PS₅TlZr (P1̄) | r2SCAN+rVV10 | elastic constant (C24): 0.0 GPa | elastic constant (C25): -0.6 GPa | elastic constant (C26): -1.0 GPa | elastic constant (C34): 3.8 GPa | elastic constant (C35): 2.6 GPa | elastic constant (C36): -2.6 GPa
In₇Se₁₀ (R32) | r2SCAN+rVV10 | elastic constant (C11): 35.0 GPa | elastic constant (C12): 11.4 GPa | elastic constant (C13): 13.6 GPa | elastic constant (C33): 53.8 GPa | elastic constant (C44): 14.0 GPa | elastic constant (C14): -1.7 GPa
quadruple perovskite Cu₃O₁₂PrRu₄ | r2SCAN | elastic constant (C11): 401 GPa | elastic constant (C12): 154 GPa | elastic constant (C44): 75.4 GPa
B₄BaF₂O₆ (P2₁/c) | r2SCAN | elastic constant (C44): 12.1 GPa | elastic constant (C55): 72.6 GPa | elastic constant (C66): 10.0 GPa | elastic constant (C15): 13.0 GPa | elastic constant (C25): 2.9 GPa | elastic constant (C35): 23.9 GPa
Ba2SiSe2S2 (P21/m) | r2SCAN+rVV10 | elastic constant (C11): 54.9 GPa | elastic constant (C12): 10.9 GPa | elastic constant (C13): 25.4 GPa | elastic constant (C22): 67.4 GPa | elastic constant (C23): 19.4 GPa | elastic constant (C33): 67.0 GPa
SbSe₂Sn₄Te (P2/m) | r2SCAN+rVV10 | elastic constant (C11): 82.1 GPa | elastic constant (C12): 35.2 GPa | elastic constant (C13): 42.6 GPa | elastic constant (C22): 85.0 GPa | elastic constant (C23): 45.5 GPa | elastic constant (C33): 75.9 GPa
BaMgNiF6 (P-31c) | r2SCAN+U | elastic constant (C11): 108 GPa | elastic constant (C12): 56.5 GPa | elastic constant (C13): 52.0 GPa | elastic constant (C33): 89.9 GPa | elastic constant (C44): 34.1 GPa | elastic constant (C15): 14.3 GPa
Ga₄Sc₂Y (Immm) | r2SCAN | elastic constant (C44): 59.3 GPa | elastic constant (C55): 43.8 GPa | elastic constant (C66): 69.8 GPa
AlBaGaO₄ (C2) | r2SCAN | elastic constant (C46): 1.5 GPa
CN₆Si₄Y₂ (P2₁/c) | r2SCAN | elastic constant (C11): 376 GPa | elastic constant (C12): 94.3 GPa | elastic constant (C13): 122 GPa | elastic constant (C22): 246 GPa | elastic constant (C23): 112 GPa | elastic constant (C33): 381 GPa
V3O4F2 (Pmn21) | r2SCAN+U | elastic constant (C11): 350 GPa | elastic constant (C12): 138 GPa | elastic constant (C13): 130 GPa | elastic constant (C22): 257 GPa | elastic constant (C23): 170 GPa | elastic constant (C33): 242 GPa
MgPd₈ (I4/mmm) | r2SCAN | elastic constant (C11): 255 GPa | elastic constant (C12): 97.7 GPa | elastic constant (C13): 150 GPa | elastic constant (C33): 206 GPa | elastic constant (C44): 80.2 GPa | elastic constant (C66): 29.0 GPa
Hf₄Mn (I4/m) | r2SCAN | elastic constant (C16): 31.3 GPa
Li₃NaSi₆ (Pnma) | r2SCAN | elastic constant (C44): 43.5 GPa | elastic constant (C55): 47.5 GPa | elastic constant (C66): 37.2 GPa
Sc6NiRu5 (Immm) | r2SCAN | elastic constant (C44): 48.5 GPa | elastic constant (C55): 86.3 GPa | elastic constant (C66): 48.8 GPa
In₃La₂Si₂ (C2/m) | r2SCAN | elastic constant (C44): 55.6 GPa | elastic constant (C55): 38.7 GPa | elastic constant (C66): 40.5 GPa | elastic constant (C15): 2.7 GPa | elastic constant (C25): -6.2 GPa | elastic constant (C35): 5.0 GPa